Calculated properties

ordered InSb0.5As0.5 in P-4m2, no. 115
functional: PBE
unit cell volume: 263.8 Å³
number of atoms in the cell: 8
volume per atom: 32.97 Å³

W2SeTe3 in Pm
functional: optB88-vdW
unit cell volume: 317.2 Å³
number of formula units Z: 2

Zr2C in P-31m
functional: SevenNet-0 (machine-learned potential)
unit cell volume (Z = 3): 153.1 Å³
volume per atom: 17.02 Å³

CdHgTe2 in R3m, no. 160
functional: PBE
unit cell volume (hexagonal axes): 444.2 Å³
number of formula units Z: 3

HgZn4SSe4 in F222, no. 22
functional: optPBE-vdW
unit cell volume: 980.6 Å³
number of formula units Z: 4

Y3Mg2CrS8 in R-3m
functional: r2SCAN
unit cell volume (hexagonal axes): 975.2 Å³
number of formula units Z: 3

La3YSe4 in Pm-3m
functional: vdW-DF
unit cell volume (8 atoms): 233.1 Å³
volume per atom: 29.14 Å³

GeSn2N4 in I-42d, no. 122
functional: PBEsol
unit cell volume: 357.1 Å³
number of formula units Z: 4
volume per atom: 12.76 Å³

CrSn4Se8 in R-3m, no. 166
functional: r²SCAN+rVV10
unit cell volume (hexagonal axes, 39 atoms): 980.8 Å³

LiNb3O4 in P-4m2, no. 115
functional: r2SCAN
unit cell volume: 84.96 Å³
number of atoms in the cell: 8

cesium hexaiodoplatinate (Cs2PtI6) in Fm-3m, no. 225
functional: PBEsol
unit cell volume: 1437 Å³
number of atoms in the cell: 36

C16H12F5NO2 in P21, no. 4
functional: r²SCAN+rVV10
unit cell volume: 695.5 Å³
number of atoms in the cell: 72

VMoRu2 in P4/mmm
functional: r2SCAN
unit cell volume (Z = 1): 56.16 Å³
volume per atom: 14.04 Å³

Sc8Ni2Al in C2/m, no. 12
functional: r2SCAN
unit cell volume: 463.1 Å³
number of atoms in the cell: 22

(C3N3Cl3)(Cl2)2 in Cm, no. 8
functional: r²SCAN+D4
unit cell volume (26 atoms): 526.8 Å³
volume per atom: 20.26 Å³

CaMg4Ge3 in P4/mmm, no. 123
functional: MACE-MPA-0 (machine-learned potential)
unit cell volume: 177.3 Å³
number of atoms in the cell: 8
volume per atom: 22.17 Å³

Ga5Al3N8 in Cm
functional: SevenNet-l3i5 (machine-learned potential)
unit cell volume: 361.8 Å³
number of formula units Z: 2

Ca3ZnO4 in P4/mmm, no. 123
functional: r²SCAN+rVV10
unit cell volume: 101.5 Å³
number of atoms in the cell: 8
volume per atom: 12.69 Å³

MgCu2TiO4 in I-4, no. 82
functional: MACE-MPA-0 (machine-learned potential)
unit cell volume (16 atoms): 200.8 Å³
volume per atom: 12.55 Å³

La4Pd2Zn2BC in I4/mmm
functional: TM
unit cell volume (Z = 2): 453.0 Å³
volume per atom: 22.65 Å³

SnSb2O7 in C2/c
functional: r²SCAN+rVV10
unit cell volume (40 atoms): 462.4 Å³

Ta2GaC MAX phase
functional: r2SCAN
unit cell volume (8 atoms): 113.6 Å³
volume per atom: 14.20 Å³

silver chromium disulfide (AgCrS2) in R3m, no. 160
functional: PBE
unit cell volume (hexagonal axes): 221.0 Å³
number of atoms in the cell: 12
volume per atom: 18.41 Å³

C7H12Cl3NO4S in P-1, no. 2
functional: r²SCAN+rVV10
unit cell volume (56 atoms): 613.2 Å³